DFT results

Formula  Symmetry  Method  Elastic tensor component C44 [GPa]  Elastic tensor component C55 [GPa]  Elastic tensor component C66 [GPa]
SrTaO3 (strontium tantalum oxide)  Pnma, no. 62  r²SCAN  62.3  118  60.5